- orthorhombic PdIr2Mg8 in Immm, no. 71: r²SCAN rigidity modulus 25.4 GPa, Young's modulus of elasticity 68.8 GPa, Poisson's ratio 0.35, ρ_calc 5.81 g/cm3, modulus of hydrostatic compression 78.0 GPa, Ranganathan–Ostoja-Starzewski anisotropy index 6.4
- tetragonal lithium tetraborate in I41cd, no. 110, conduction-band electrons: r2SCAN + SOC Seebeck coefficient at 300 K and a carrier concentration of 1e+18 cm⁻³ -444 uV/K, Seebeck coefficient at 300 K and a carrier concentration of 1e+19 cm⁻³ -250 uV/K, Seebeck coefficient at 300 K and a carrier concentration of 1e+20 cm⁻³ -90 uV/K, Seebeck coefficient at 300 K and a carrier concentration of 1e+21 cm⁻³ -23 uV/K
- tetragonal PuBaRbO4 in I4mm, no. 107: r2SCAN+U E_form -2.87 eV per atom
- orthorhombic manganese orthosilicate in Pnma, no. 62: r²SCAN magnetization M 0.00 Bohr magnetons per atom
- tetragonal InRhAu2 in P4/mmm, no. 123: r²SCAN imaginary part of the dielectric constant due to interband transitions at 3 eV 16, imaginary part of the dielectric constant due to interband transitions at 5 eV 8.0
- Cu2SrCaMg2Si2N6 in C2: r²SCAN computed direct gap Eg,dir 2.020 eV
- KBe2VF8 in R-3: r2SCAN+U first-neighbor distance r(Be–F) 1.48 angstrom, first-neighbor distance r(V–F) 1.94 angstrom, first-neighbor distance r(K–F) 2.83 angstrom
- ThRh3Zn2 in P-3m1: r²SCAN E_form -0.66 eV per atom
- α-calcium pyrophosphate: r²SCAN maximum phonon frequency 1218 cm⁻¹, highest LO phonon frequency at Γ 1218 cm⁻¹
- orthorhombic Bi2ZnBa2 in Ibam, no. 72, Zn-on-Bi antisite defect, optimal growth conditions for forming the defect: r2SCAN+rVV10 with HSE06 band edges defect formation energy at the valence band maximum (q = +2) 1.92 eV, defect formation energy at the valence band maximum (q = +1) 1.62 eV, defect formation energy at the valence band maximum (q = 0) 1.88 eV, defect formation energy at the valence band maximum (q = -1) 2.29 eV, defect formation energy at the valence band maximum (q = -2) 3.04 eV
- non-crystalline Fe29Co28B26P17 (at.%): r²SCAN (remark: a learned potential made the glass) specific heat capacity in the harmonic approximation at 100 K 0.225 J/(g K), specific heat capacity in the harmonic approximation at 150 K 0.339 J/(g K), specific heat capacity in the harmonic approximation at 200 K 0.415 J/(g K), specific heat capacity in the harmonic approximation at 250 K 0.466 J/(g K), specific heat capacity in the harmonic approximation at 300 K 0.500 J/(g K), specific heat capacity in the harmonic approximation at 400 K 0.542 J/(g K)
- orthorhombic NiTaSe3 in Ama2, no. 40: r2SCAN+rVV10 average net Bader charge per Ni atom 0.23 e, average net Bader charge per Ta atom 1.77 e, average net Bader charge per Se atom -0.66 e